First-principles data

ScRhSi (Pnma)
functional: DFT-r2SCAN
density ρ: 6.12 g/cm3
formation energy with respect to competing phases: -78 meV/atom
atomisation energy per atom: 5.89 eV per atom
total density of states (TDOS) at E$_F$: 0.35 per eV per atom

OsPTe (P21/c), no spin
functional: DFT-PBE
density ρ: 10.10 g/cm3
atomisation energy per atom: 5.12 eV per atom

Cu$_2$MgAl$_2$Te$_5$ (Cm)
functional: DFT-r2SCAN
density ρ: 4.90 g/cm3
atomisation energy per atom: 3.33 eV per atom

CsRbAuF (Cmcm)
functional: r²SCAN+rVV10
density ρ: 5.68 g/cm3
atomisation energy per atom: 3.14 eV per atom

Mg4Sb2O9 (P-3c1)
functional: DFT-r2SCAN
density ρ: 4.98 g/cm3
formation energy with respect to competing phases: -13 meV/atom
atomisation energy per atom: 4.87 eV per atom

YBe2Al2 (I4/mmm)
functional: DFT-r2SCAN
density ρ: 3.41 g/cm3
formation energy with respect to competing phases: 35 meV/atom
atomisation energy per atom: 4.13 eV per atom
total density of states (TDOS) at E$_F$: 0.27 per eV per atom

Sc$_2$Al$_2$CO$_4$ (R3m)
functional: r²SCAN+rVV10
density ρ: 3.73 g/cm3
formation energy with respect to competing phases: 49 meV/atom
atomisation energy per atom: 6.74 eV per atom

Ti5MoAu2 (P-4m2)
functional: r²SCAN+rVV10
density ρ: 9.40 g/cm3
formation energy with respect to competing phases: 35 meV/atom
atomisation energy per atom: 5.12 eV per atom
total density of states (TDOS) at E$_F$: 0.76 per eV per atom

Mn$_5$C$_2$ (C2/c)
functional: DFT-r2SCAN
density ρ: 6.85 g/cm3
formation energy with respect to competing phases: 78 meV/atom
atomisation energy per atom: 4.48 eV per atom
total density of states (TDOS) at E$_F$: 0.37 per eV per atom
experiment: density = 7.36 g/cm³ (X-ray)

ZnMn2F6 (C2/m)
functional: DFT-PBE
density ρ: 4.08 g/cm3
formation energy with respect to competing phases: 5 meV/atom
atomisation energy per atom: 4.08 eV per atom

Rb$_2$KVCl$_5$ (P4/mmm)
functional: r²SCAN+rVV10
density ρ: 2.78 g/cm3
formation energy with respect to competing phases: 34 meV/atom
atomisation energy per atom: 3.68 eV per atom

PaO$_2$Br (Cmcm)
functional: r²SCAN+rVV10
density ρ: 6.69 g/cm3
atomisation energy per atom: 6.76 eV per atom

Bi2ONI (Cccm)
functional: r²SCAN+D4
density ρ: 8.69 g/cm3
formation energy with respect to competing phases: 118 meV/atom

CsLuI$_4$ (I$\bar{4}$)
functional: r²SCAN+rVV10
density ρ: 4.85 g/cm3
formation energy with respect to competing phases: 138 meV/atom
atomisation energy per atom: 3.38 eV per atom

Cs$_2$CoO$_3$ (C2/m)
functional: DFT-r2SCAN
density ρ: 4.72 g/cm3
formation energy with respect to competing phases: 33 meV/atom
atomisation energy per atom: 3.87 eV per atom

ZrNb$_3$ (Cmmm)
functional: DFT-r2SCAN
density ρ: 8.01 g/cm3
formation energy with respect to competing phases: 78 meV/atom
atomisation energy per atom: 6.17 eV per atom
total density of states (TDOS) at E$_F$: 1.48 per eV per atom

OsCo$_{11}$Ce (Imm2, orthorhombic)
functional: DFT-PBE
density ρ: 9.96 g/cm3
formation energy with respect to competing phases: 49 meV/atom
atomisation energy per atom: 5.24 eV per atom
total density of states (TDOS) at E$_F$: 1.45 per eV per atom

NaAlS2 (I-42d)
functional: r²SCAN+rVV10
density ρ: 2.14 g/cm3
formation energy with respect to competing phases: -45 meV/atom
atomisation energy per atom: 4.17 eV per atom

RbVN$_2$ (I$\bar{4}$2d)
functional: DFT-PBE
density ρ: 3.88 g/cm3
atomisation energy per atom: 4.93 eV per atom

Th$_3$OsAs$_2$ (P4/nmm)
functional: DFT-r2SCAN
density ρ: 10.80 g/cm3
formation energy with respect to competing phases: 38 meV/atom
atomisation energy per atom: 6.41 eV per atom
total density of states (TDOS) at E$_F$: 0.36 per eV per atom

β′-MgAg, under biaxial strain of +2.4% in the (110) plane
functional: DFT-PBEsol
density ρ: 6.008 g/cm3
mean nearest-neighbor separation: 2.836 angstrom
distance from magnesium to the closest atom in its first coordination shell: 2.836 angstrom
maximum first-shell bond length around magnesium: 2.912 angstrom
relative change in the (110) interplanar spacing: -1.654 %
experiment: unstrained MgAg (beta', Pm-3m): density = 6.07 g/cm³ (single crystal, 200 K)

PbVO3 (P4mm)
functional: r²SCAN+U
density ρ: 7.42 g/cm3
formation energy with respect to competing phases: 14 meV/atom

RuGaAl (P4/mmm)
functional: r²SCAN+rVV10
density ρ: 8.00 g/cm3
atomisation energy per atom: 5.05 eV per atom
total density of states (TDOS) at E$_F$: 0.17 per eV per atom

A15 niobium-germanium
functional: DFT-PBE
density ρ: 8.48 g/cm3
formation energy with respect to competing phases: 38 meV/atom
atomisation energy per atom: 6.46 eV per atom
total density of states (TDOS) at E$_F$: 1.75 per eV per atom
experiment: density = 8.47 g/cm³ (β-W type, X-ray density)

ordered NaTa$_{0.5}$Nb$_{0.5}$O$_3$ (P2$_1$/c)
functional: DFT-r2SCAN
density ρ: 5.90 g/cm3
formation energy with respect to competing phases: 4 meV/atom
atomisation energy per atom: 6.17 eV per atom

ScMoI$_2$Br$_4$ (Pmma)
functional: r²SCAN+rVV10
density ρ: 4.52 g/cm3
formation energy with respect to competing phases: 36 meV/atom
atomisation energy per atom: 3.57 eV per atom

Zr$_3$Mo$_2$Ga$_3$B (P6$_3$/mcm)
functional: DFT-r2SCAN
density ρ: 7.76 g/cm3
atomisation energy per atom: 5.37 eV per atom
total density of states (TDOS) at E$_F$: 0.525 per eV per atom

LuY$_2$Rh$_3$Pb$_3$ (Amm2)
functional: DFT-r2SCAN
density ρ: 11.01 g/cm3
formation energy with respect to competing phases: 1 meV/atom
atomisation energy per atom: 4.88 eV per atom
total density of states (TDOS) at E$_F$: 0.59 per eV per atom

Cs$_2$MnCrO$_4$ (I$\bar{4}$)
functional: DFT-r2SCAN
density ρ: 4.86 g/cm3
formation energy with respect to competing phases: 28 meV/atom
atomisation energy per atom: 4.41 eV per atom

CuAuBi2 (P-3m1)
functional: DFT-r2SCAN
density ρ: 11.99 g/cm3
formation energy with respect to competing phases: 72 meV/atom
total density of states (TDOS) at E$_F$: 0.41 per eV per atom

ThAgIn (P63mc)
functional: DFT-PBE
density ρ: 9.35 g/cm3
formation energy with respect to competing phases: 47 meV/atom
atomisation energy per atom: 3.94 eV per atom
total density of states (TDOS) at E$_F$: 0.15 per eV per atom

Na$_3$AgC$_4$ (C2/m)
functional: DFT-r2SCAN
density ρ: 2.57 g/cm3
formation energy with respect to competing phases: 286 meV/atom
atomisation energy per atom: 4.30 eV per atom